According to r²SCAN, a random alloy of Zn0.1Mg0.9SiAs2 in No. 122 has a mixing energy of 3.5 meV/atom, an interaction parameter of 0.155 eV per shared site, a density of 3.69 g/cm³ and a volume above Vegard's law of 0.0 %. According to HSE, Sc2Se5O13 in No. 2 has a calculated layer band gap of 4.63 eV. According to r²SCAN, Sr2Pt7AlAs3 in No. 119 has a colour CIELAB (L*) of 77, a colour CIELAB (a*) of 0.00, a colour CIELAB (b*) of 6 and a colour CIELAB (C*) of 6. According to r²SCAN, Sb substituting for Nb (site 3 of 3) in HfNb3CN2 in C2 (1 in 15) has a density of states within about 0.4 eV of the Fermi level of 0.375 states/eV per atom. According to r2SCAN+rVV10, Zr8Cr in No. 139 has an energy of formation of 0.19 eV per atom. At the r2SCAN shifted to the HSE06 gap level, NdYCu2O4 in No. 164 shows a refractive index at long wavelengths of 2.06, an electronic permittivity of 4.24, a refractive index at 589 nm of 2.15, a birefringence at long wavelengths of 0.133, a birefringence at 589 nm of 0.171 and a Abbe number of 16. At the r2SCAN+rVV10 level, CH6Cl3PZn in No. 1 shows a nearest neighbours (C–H) of 1.09 Å, a nearest neighbours (P–H) of 1.40 Å and a nearest neighbours (Zn–Cl) of 2.21 Å. According to r2SCAN+rVV10, the (14-50) surface of TlSbF6 in R-3 has a surface energy of 0.24 J/m². At the HSE06 with spin–orbit coupling level, holes in La3ONS2 in C2/m shows a highest power factor over relaxation time (300 K) of 14 ×10¹⁰ W/(m K² s), a highest power factor over relaxation time (600 K) of 19 ×10¹⁰ W/(m K² s) and a highest power factor over relaxation time (900 K) of 20 ×10¹⁰ W/(m K² s). According to r2SCAN with spin–orbit coupling, holes in V2Te2O9 in No. 43 has a Seebeck coefficient at 900 K (doping 1e+18 per cm³) of 777 μV/K, a Seebeck coefficient at 900 K (doping 1e+19 per cm³) of 578 μV/K, a Seebeck coefficient at 900 K (doping 1e+20 per cm³) of 380 μV/K and a Seebeck coefficient at 900 K (doping 1e+21 per cm³) of 181 μV/K. According to r²SCAN, Nb3WMo in No. 12 has a states at Fermi level with spin-orbit coupling of 0.70 per eV per atom. At the r²SCAN level, Ca2Au5Si2 in No. 123 shows an interband ε2 (0.5 eV) of 49, an interband ε2 (0.75 eV) of 35, an interband ε2 (1 eV) of 30, an interband ε2 (1.25 eV) of 30, an interband ε2 (1.5 eV) of 23 and an interband ε2 (2 eV) of 17.